First-principles data

* Bi1 Ca7 F16 Li1 Lu2 S4 (I4mm, #107): HSE06 with spin-orbit coupling HSE06 band gap including spin-orbit coupling 0.26 eV, HSE06 spin splitting at the valence band maximum 0.000 meV, coefficient of the k-linear term in the valence-band-edge spin splitting calculated with HSE06 0.00 eV Å, Rashba contribution to the spin texture at the valence band edge (HSE06) 0.00 %, spin splitting at the bottom of the conduction band with the HSE06 hybrid functional 242 meV, CBM k-linear spin-splitting strength (HSE06+SOC) 4.38 eV Å